First-principles data

compound, symmetry, functional, result
Ag3Zn3Sn2, Pm, r2SCAN meta-GGA, unit-cell volume (8 atoms) 151.1 Å³
Na2Se5, C2/m, r2SCAN meta-GGA, unit-cell volume (Z = 2) 355.2 Å³; volume per atom 25.37 Å³
trirutile LiNbWO6, -, r²SCANh, unit-cell volume 201.8 Å³; number of atoms in the cell 18; volume per atom 11.21 Å³
WAsS, R-3m, vdW-DF-cx, "unit-cell volume (hexagonal axes, 18 atoms) 329.2 Å³; volume per atom 18.29 Å³"
ordered Mg0.5Zn0.5O, Cmmm, r2SCAN meta-GGA, unit-cell volume (16 atoms) 197.5 Å³
BaAlAs2O8, P-3m1, HISS+SOC, unit-cell volume (Z = 1) 175.5 Å³
In5P2As2Sb, Imm2, MACE-MPA-0+D3(BJ) (machine-learned potential), unit-cell volume (20 atoms) 571.2 Å³; volume per atom 28.56 Å³
ordered Mg0.75Hg0.25Te, P-43m, PET-OMat-S (machine-learned potential), unit-cell volume 281.0 Å³; number of atoms in the cell 8
GaGe2As, R3m, r2SCAN meta-GGA, "unit-cell volume (hexagonal axes, 12 atoms) 274.4 Å³"
Ba5In2Al3Sn, P-6m2, r2SCAN meta-GGA, unit-cell volume 373.5 Å³; number of atoms in the cell 11; volume per atom 33.95 Å³
Ag3AuSe2, R32, SevenNet-l3i5 (machine-learned potential), "unit-cell volume (hexagonal axes, Z = 3) 415.4 Å³"
LaPdCuZn, R3m, PET-OMat-S (machine-learned potential), unit-cell volume (hexagonal axes) 244.7 Å³; number of formula units Z 3